thorium silicide Th2Si3 in Imm2, orthorhombic | DFT (r2SCAN) | B0: 98 GPa
magnesium cadmium zinc selenide Mg2CdZn2Se5 in Imm2, orthorhombic | r²SCAN+rVV10 | B0: 57 GPa
GeAsSe in Pnna, orthorhombic | r²SCAN+rVV10 | B0: 28 GPa
La2CuO4 in Cmce | DFT (r2SCAN) | B0: 135 GPa [lab value: bulk modulus 135 GPa (orthorhombic, powder, neutron diffraction)]
Fe-Ni-Pb compound Fe2Ni9Pb in P4/mmm, tetragonal | MACE-MPA-0 (machine-learned potential) | B0: 177 GPa
Ta-Mo compound TaMo in P4/nmm, tetragonal | DFT (r2SCAN) | B0: 238 GPa
Sr-Mg-Zn compound SrMg2Zn6 in Immm, orthorhombic | DFT (r2SCAN) | B0: 41 GPa
Y-Hf-Ni compound YHf2Ni9 in R-3m, rhombohedral | DFT (r2SCAN) | B0: 183 GPa
Ba5Ta6O18 in P4/mmm | DFT (r2SCAN) | B0: 200 GPa
Dy-Cd compound DyCd2 in P6/mmm, hexagonal | DFT (r2SCAN) | B0: 62 GPa
C4H8AgNO4S2 in P21/c, monoclinic | r²SCAN+rVV10 | B0: 20 GPa
Zr8CO3 in C2/m, monoclinic | DFT (r2SCAN) | B0: 161 GPa
La3Si2 in P4/mbm | DFT-PBEsol | B0: 62 GPa
MgPd5Ga2 in I4/mmm | DFT (r2SCAN) | B0: 147 GPa
Ca2Ir2Ge2B in C2/m, monoclinic | DFT (r2SCAN) | B0: 89 GPa
Cr-Pt compound CrPt8 in I4/mmm, tetragonal | DFT (r2SCAN) | B0: 258 GPa
niobium tungsten molybdenum selenide NbWMoSe6 in P3m1, trigonal | r²SCAN+rVV10 | B0: 50 GPa
Y3SiN4F in P63mc, hexagonal | DFT (r2SCAN) | B0: 160 GPa
yttrium copper telluride Y5CuTe4 in C2/m, monoclinic | r²SCAN+rVV10 | B0: 62 GPa
chromium hafnium selenide CrHfSe4 in P2/m, monoclinic | r²SCAN+rVV10 | B0: 41 GPa
yttrium iridium indium carbide Y2IrInC in P4/mmm, tetragonal | DFT (r2SCAN) | B0: 112 GPa
MgSe2 in Pnnm | DFT (r2SCAN) | B0: 53 GPa
Ga5Al3GeO14 in R3, rhombohedral | DFT (r2SCAN) | B0: 178 GPa
C3H5N5O in P21/c, monoclinic | r²SCAN+rVV10 | B0: 23 GPa